With r²SCAN, we obtain for Ni₂CuSn (space group Fm-3m) a volume-specific absorption cross-section σ_abs/V of a small sphere in H₂O (400–700 nm) of 24 μm²/μm³ and a volume-specific absorption cross-section σ_abs/V of a small sphere in H₂O (700–1350 nm) of 7.9 μm²/μm³.
With r²SCAN shifted to the HSE06 gap, we obtain for LiRaYO₃ (space group Cmcm) a refractive index along the a axis at 589 nm of 1.97, a refractive index at 589 nm for light polarized along b of 1.93 and a refractive index n in the crystallographic c direction at λ = 589 nm of 1.92.
With r²SCAN, we obtain for 119Sn Mössbauer spectroscopy of CaMg₃₀SnO₃₂ (space group P4/mmm) a tin isomer shift referenced to SnO₂ or CaSnO₃ of 4.24 mm/s, an electric quadrupole splitting at the tin nucleus of -0.10 mm/s, a Vzz(Sn) of 1.19 ×10²¹ V/m² and a tin electric field gradient (EFG) asymmetry parameter of 0.00.
Calculations on CaVAs₂O₇ (space group P2₁/c) with r²SCAN+U yield an electron density-of-states effective mass of 9.2 mₑ, a Nc at 300 K of 7e+20 cm⁻³, an energy of the next same-spin conduction band above the lowest conduction band of 0.00 eV, an effective hole mass of 13 mₑ, a density-of-states mass md* for holes of 9.1 mₑ and a 300 K effective density of valence-band states NV of 6.9e+20 cm⁻³.
Calculations on the (201) surface of Ta8MoGa2Sn (space group C2/c) with r²SCAN yield an electron work function of 4.00 eV.
Calculations on Y₃Ir₈B₆ (space group Fmmm) with r²SCAN yield a free-carrier plasma energy without interband screening of 2.56 eV, a smallest principal Drude plasma energy ħω_p of 1.52 eV, a lowest volume plasmon energy Ep of 18.30 eV, a solar absorptance of an opaque sample of 49 %, a visible light transmittance of a 10 nm film of 23 % and a hyperbolic bandwidth of 0.18 eV.
Calculations on Hf₂VNi (space group P4/mmm) with r²SCAN with spin–orbit coupling yield an orbital moment μL of V for spins parallel to the c axis of -0.097 Bohr magnetons, a vanadium orbital moment m_orb for S ∥ a of -0.101 Bohr magnetons and a nickel orbital moment m_orb for S ∥ a of 0.022 Bohr magnetons.
With r²SCAN+U, we obtain for Sr₂CoWO₆ (strontium cobalt tungstate) (space group P2₁/c) (calculated at 600 K) a κ_lat (a axis) of 2.0 W/(m·K), a κ_lat (b axis) of 1.9 W/(m·K) and a lattice thermal conductivity along the c axis of 2.0 W/(m·K).
With r²SCAN+rVV10, we obtain for Cu₆Ga₃P₁₀ (space group P-4m2) (spin-paired calculation) a V/N of 16.4 A^3/atom.
With r²SCAN, we obtain for CoRhPt₂ (space group Cmmm) a calculated energy gap of 0.00 eV.
Calculations on Rh₂Pt (space group Immm) with r²SCAN yield a per-atom electron population of the occupied Rh(4d) states of 8.2, an occupied Rh 4d band center relative to the Fermi level of -2.99 eV, a per-atom electron population of the occupied Pt(5d) states of 8.8 and an occupied Pt 5d band center relative to the Fermi level of -3.97 eV.
With r²SCAN, we obtain for Mg₄Ag₂Ga (space group R-3m) a Vzz(Ga) of 1.95 ×10²¹ V/m², a gallium electric field gradient (EFG) asymmetry parameter of 0.00, a magnitude of CQ(Ga) of 8.07 MHz and a position of the highest-frequency peak in the gallium NQR spectrum of 4.03 MHz.
Calculations on ordered CdSe₀.₇₅S₀.₂₅ (space group P-43m) with r²SCAN yield a V/N of 27.9 A^3/atom.
Calculations on AgAlP₂S₆ (space group Fdd2) with r²SCAN yield a NLO coefficient d_powder of 3.25 pm/V, a maximum second-order NLO coefficient d for co-polarized fundamental and SH waves of 6.26 pm/V and a Miller's delta of 0.047 pm/V.
With SOGGA11, we obtain for BaCrF₆ (space group R-3m) (under 12 GPa) a magnetization M of 0.25 Bohr magnetons per atom.
Calculations on Na₂EuO₃ (space group C2/c) with r²SCAN yield a ΔHf of -2.10 eV per atom.
Calculations on electrons in CoP3 (space group Im-3) with HSE06 with spin–orbit coupling yield a max. power factor/τ (T = 300 K) of 19 ×10¹⁰ W/(m K² s), a max. power factor/τ (T = 600 K) of 47 ×10¹⁰ W/(m K² s) and a max. power factor/τ (T = 900 K) of 70 ×10¹⁰ W/(m K² s).
Calculations on a (311) slab of BaAg₂Zn₃ (space group Cmcm) with r²SCAN yield a γ_surf of 0.81 J/m^2.
With r²SCAN+rVV10, we obtain for RbUSeS (space group R3m) a L* value of 41, a CIELAB a* of 1, a CIELAB b* (+ yellow, − blue) of -10 and a chroma in the CIE L*a*b* colour space of 10.
With r²SCAN+U, we obtain for Y₂TiVO₆ (space group P2₁/c) (calculated at 300 K) a phonon frequency below which 50% of the heat is carried for a grain size of 100 nm of 87 1/cm and a phonon frequency below which 90% of the heat is carried for a grain size of 100 nm of 272 1/cm.
With r²SCAN, we obtain for a neutral P vacancy in CuInO(PO₄) (space group Pnma) (P-rich) an unrelaxed E_form of 16.10 eV and a ΔM_tot of 3 Bohr magnetons.
With r²SCAN, we obtain for MgIn6Ga8 (space group R-3) a ⟨V_Bader⟩(Mg) of 6.8 Å3, a ⟨V_Bader⟩(In) of 24.9 Å3 and a ⟨V_Bader⟩(Ga) of 21.2 Å3.
With r²SCAN, we obtain for a (010) slab of In₃SbS₆ (space group P2₁/m) (t_film = 5.8 Å) a surface ionization potential of 5.85 eV.
Calculations on TlTaTeO₆ (space group P312) with r²SCAN yield a modulus of rigidity (G) of 24 GPa and an elastic modulus of 63 GPa.
With r²SCAN, we obtain for HfTiNi2Si2 (space group Amm2) (+3% biaxial strain in the (001) plane) a strain energy per atom of 15.72 meV atom⁻¹ and an average of the two in-plane principal stresses (tension taken as positive) of 5.673 GPa.
With r²SCAN, we obtain for BaTiTeO6 (space group P-31c) a Vzz(Ba) of -9.70 ×10²¹ V/m², a barium electric field gradient (EFG) asymmetry parameter of 0.00, a magnitude of CQ(Ba) of 55.4 MHz, a position of the highest-frequency peak in the barium NQR spectrum of 27.7 MHz, a Vzz(Ti) of 1.14 ×10²¹ V/m² and a titanium electric field gradient (EFG) asymmetry parameter of 0.00.
With r²SCAN, we obtain for Y₅AsSe₄ (space group Immm) (remark: metallic, and in good metals electrons carry most of the heat) a Pugh's ductility index (B/G) of 1.99, a vl of 4.92 km s⁻¹, a shear wave velocity of 2.70 km s⁻¹, an average elastic wave velocity vm of 3.01 km s⁻¹, a TD of 311 K and a κL,min of 0.69 W/(m·K).
With G0W0+BSE, we obtain for CaH4O2Br2 (space group C2/m) an exciton binding energy (lowest direct state) of 1.062 eV, a lowest bright exciton energy of 6.884 eV and a n at 589 nm including e–h interaction of 1.614.
With r²SCAN+rVV10, we obtain for ZnScInSe₃ (space group Cmcm) an electron density-of-states effective mass of 4.0 mₑ, a Nc at 300 K of 2e+20 cm⁻³, a gap to the next-higher conduction band of 0.00 eV, an effective hole mass of 0.80 mₑ, a density-of-states mass md* for holes of 1.3 mₑ and a 300 K effective density of valence-band states NV of 3.9e+19 cm⁻³.
Calculations on ZrAuGa (space group F-43m) with GGA-PBEsol (remark: doubtful) yield a mean high-frequency relative permittivity of 22.39, an average lattice thermal conductivity at 300 K of 15.10 W/(m·K), a direction-averaged lattice contribution to the thermal conductivity at 300 K with every element isotopically pure of 15.29 W/(m·K) and a static refractive index n(0) averaged over directions of 4.731.
Calculations on 119Sn Mössbauer spectroscopy of Fe₆AlSn (space group P4/mmm) with r²SCAN yield a tin isomer shift referenced to SnO₂ or CaSnO₃ of 1.36 mm/s, an electric quadrupole splitting at the tin nucleus of -0.13 mm/s, a Vzz(Sn) of 1.60 ×10²¹ V/m² and a tin electric field gradient (EFG) asymmetry parameter of 0.00.
Calculations on interstitial vanadium in AlVO₄ (aluminium vanadate) (space group C2/m) with DD-RSH-CAM (remark: further charges may be stable) yield a (4+/3+) charge transition level above the VBM of 0.79 eV, a (4+/3+) charge transition level below the CBM of 4.27 eV, a (3+/1+) charge transition level above the VBM of 1.76 eV and a (3+/1+) charge transition level below the CBM of 3.31 eV.